Computed values

| compound | space group | system | method | remark | result |
|---|---|---|---|---|---|
| monoclinic Al4ZnO7 | C2/c | - | HSE | - | theoretical lowest direct bandgap 5.85 eV; theoretical E_g^SOC 5.84 eV |
| C14H19NO | Pc | - | r²SCAN with spin–orbit coupling | - | energy separation of the spin-split valence bands 2 meV; energy separation of the spin-split conduction bands 0.00 meV |
| cubic InRhNiTi | F-43m | - | r²SCAN | - | ε′(633 nm) 5.1; imaginary part of the dielectric function at 633 nm 20 |
| monoclinic MoCaF5 | P2_1/c | - | r²SCAN+U | - | stiffness matrix element C44 26.7 GPa; stiffness matrix element C55 19.4 GPa; stiffness matrix element C66 64.8 GPa; stiffness matrix element C15 5.4 GPa; stiffness matrix element C25 11.1 GPa; stiffness matrix element C35 -11.5 GPa |
| rhombohedral In2Lu2S | R-3m | in the unit cell of Sc2In2S | r²SCAN | - | density of states N(E) averaged over approximately E_F ± 0.2 eV 0.487 states/eV per atom |
| orthorhombic Ga4PdRu3 | Pmmm | - | derived from VASP (r²SCAN) and from the RPA on formation and cohesion (on r²SCAN's orbitals) | - | absolute difference between the RPA and DFT formation energies 0.026 eV atom⁻¹ |
| tetragonal Zr6Ba2BCl17 | I4/m | - | r²SCAN+rVV10 | - | energy above hull (E_hull) 0.0 meV/atom; cohesive energy (E_coh) 4.97 eV atom⁻¹; density 3.71 g/cm³ |
| monoclinic SiCl4 (silicon tetrachloride) | C2/c | - | DD-r²SCANH | - | energy at which optical absorption first reaches 10 per micrometre 10.16 eV; R(589 nm) 4.876 %; real refractive index (589 nm) 1.567; absorption index k at 589 nm 0.000; real refractive index (193 nm) 1.673; absorption index k at 193 nm 0.000 |
| monoclinic C6H4Ag2N2O5 | P2_1/c | - | r²SCAN+rVV10 | - | Bader partial charge averaged over Ag sites 0.67 e; Bader partial charge averaged over C sites 0.97 e; Bader partial charge averaged over O sites -1.23 e; Bader partial charge averaged over N sites -1.27 e; Bader partial charge averaged over H sites 0.39 e |
| monoclinic AgK2AsSeS3 | Cm | - | GGA-PBEsol | - | energy at which optical absorption first reaches 10 per micrometre 1.483 eV; R(589 nm) 15.29 %; real refractive index (589 nm) 2.148; absorption index k at 589 nm 0.484; real refractive index (193 nm) 2.098; absorption index k at 193 nm 1.584 |
| orthorhombic ordered Cd0.2Mg0.8S0.4Se0.6 | Imm2 | - | PET-OMAD-S (machine-learned potential) | - | modulus of rigidity (Hill average) 13.99 GPa; Hill-averaged Young's modulus 38.43 GPa; Hill-averaged Poisson ratio 0.373; isotropic aggregate V_P 4.522 km/s; isotropic aggregate V_S 2.033 km/s; Debye temperature derived from elastic moduli 233.3 K |
| tetragonal NiCoTiGe | I-4m2 | - | r²SCAN | - | Ti-3d N(E_F) per eV per Ti atom 0.48; Co-3d N(E_F) per eV per Co atom 0.38; Ni-3d N(E_F) per eV per Ni atom 0.36; Ge-4s N(E_F) per eV per Ge atom 0.009; Ge-4p N(E_F) per eV per Ge atom 0.13 |
| tetragonal ordered Hf0.75Zr0.25O2 | I-42m | Nb at the Zr position | HSE | - | luminescence band width at 300 K for capture of a hole by the defect with charge 0 0.71 eV |
| rhombohedral Sr6BiFeB6O18 | R-3 | - | r²SCAN+U | - | c_v at 298 K 0.480 kJ/(kg K) |
| amorphous Si0.57Y0.43O1.107N0.452 | - | - | HSE | a learned potential made the glass | theoretical E_g (with band tails) 4.519 eV |
| Zr3Fe3SiP2 | P-62m | - | r²SCAN | - | shear modulus G 101 GPa; elastic modulus (E) 250 GPa |
| orthorhombic Ac2CeLiS5 | Cmc2_1 | - | r²SCAN | - | shortest Li–S bond length 2.38 Å; shortest Ce–S bond length 2.74 Å; shortest Ac–S bond length 3.00 Å |
| hexagonal SnCu3 (10-10) surface | P6_3/mmc | - | r²SCAN | - | electron work function 4.48 eV |
| Zn2SnGeP4 | I-4 | - | GGA-PBEsol | doubtful | average high-frequency dielectric constant 12.40; mean long-wavelength refractive index 3.521 |
| tetragonal ZnPt3La2Ge4 | P-4m2 | - | r²SCAN | - | average Bader volume of La 21.3 Å3; average Bader volume of Pt 23.4 Å3; average Bader volume of Zn 14.9 Å3; average Bader volume of Ge 16.8 Å3 |
| tetragonal MgLaGeH | P4/nmm | - | r²SCAN | - | La-5d N(E_F) per eV per La atom 0.041; La-4f N(E_F) per eV per La atom 0.011; Ge-4s N(E_F) per eV per Ge atom 0.001; Ge-4p N(E_F) per eV per Ge atom 0.036; H-1s N(E_F) per eV per H atom 0.008 |
| Fm-3m Ag(100) on Im-3m Nb(100), fit 3 | - | - | r²SCAN+rVV10 | - | interface separation energy 2.66 J m-2; shortest distance across the interface 2.76 Å; interfacial contact potential 0.652 eV |
| LiTiO2 | P-1 | - | r²SCAN+U | - | asymptotic Curie temperature -38 K |
| orthorhombic In3Ti5 | Cmmm | - | PET-OMat-S (machine-learned potential) | - | softest optical mode frequency at q = 0 (negative if unstable) 84.00 cm⁻¹ |
| zinc-blende boron antimonide | - | - | HSE | - | HSE06 hole DOS mass 0.52 m_0; hole Fermi surface complexity factor (HSE06) 2.1; smallest principal hole effective mass (HSE06) 0.32 m_0; HSE06-calculated hole mass m_h along the highest-mass direction 0.32 m_0; smallest HSE06 direct gap between the top two valence bands near the band edge 0.00 eV; assured N_v*K* for holes (HSE06) 2.1 |
| BaCuO2(O2) | P-1 | - | r²SCAN | - | stiffness matrix element C11 66.8 GPa; stiffness matrix element C12 48.4 GPa; stiffness matrix element C13 29.8 GPa; stiffness matrix element C22 104 GPa; stiffness matrix element C23 41.4 GPa; stiffness matrix element C33 63.8 GPa |
| hexagonal AlAuSc4C2 | P-6m2 | - | r²SCAN | - | reflectance at a wavelength of 450 nm 48 %; reflectance at a wavelength of 550 nm 52 %; reflectance at a wavelength of 633 nm 48 %; reflectance at a wavelength of 650 nm 46 % |
| tetragonal CuAg2AsSe4 | I-4 | - | r²SCAN with spin–orbit coupling | The undoped crystal's own electrons and holes change the coefficient by 10 μV/K or more up to 10¹⁹ per cm³ at 300 K, up to 10²⁰ at 600 K and up to 10²⁰ at 900 K, and the second set's often at heavier doping and lower temperature too. Those values, of which some even have their sign reversed, hang on the gap, and on giving electrons and holes the same relaxation time. r2SCAN can close a real gap. HSE06 gives these bands a gap of 0.41 eV | intrinsic σ/τ along the a axis at 300 K 0.64 ×10¹⁸ per Ω m s; intrinsic σ/τ along the a axis at 600 K 2.7 ×10¹⁸ per Ω m s; intrinsic σ/τ along the a axis at 900 K 6.4 ×10¹⁸ per Ω m s; undoped electrical conductivity over relaxation time along the c axis at 300 K 0.94 ×10¹⁸ per Ω m s; undoped electrical conductivity over relaxation time along the c axis at 600 K 2.7 ×10¹⁸ per Ω m s; undoped electrical conductivity over relaxation time along the c axis at 900 K 5.4 ×10¹⁸ per Ω m s |
| orthorhombic Ir2Ni5Cr | Pbam | - | r²SCAN | - | shortest Ni–Ir bond length 2.52 Å; shortest Cr–Ni bond length 2.56 Å |
| tetragonal InCd3Na4 | P-4m2 | - | r²SCAN | - | density 4.72 g/cm³; decomposition energy (negative if stable) 3 meV/atom; cohesive energy (E_coh) 1.40 eV atom⁻¹; density of states at the Fermi level 0.36 per eV per atom |
| tetragonal Ni15Co | P4/mmm | - | r²SCAN | - | E_f 0.00 eV atom⁻¹ |
| Fm-3m K2PtCl6(111) on F-43m AlSb(110) | - | - | r²SCAN+rVV10 | - | interface separation energy 0.471 J m-2; shortest distance across the interface 2.14 Å; interface dipole potential 0.271 eV |